DFT results

Q: What does r2SCAN+U give for AgNiO6Pd2 in C2/m?
A: The F_vib(50 K) is 67 meV per atom, the F_vib(100 K) is 65 meV per atom, the F_vib(200 K) is 56 meV per atom, the F_vib(298 K) is 40 meV per atom, the F_vib(600 K) is -47 meV per atom and the F_vib(1000 K) is -216 meV per atom.

Task: estimate the DFT-r2SCAN result for CLa2O7Si in P-1.
Answer: F_vib(50 K) 87 meV per atom, F_vib(100 K) 86 meV per atom, F_vib(200 K) 76 meV per atom, F_vib(298 K) 60 meV per atom, F_vib(600 K) -21 meV per atom and F_vib(1000 K) -181 meV per atom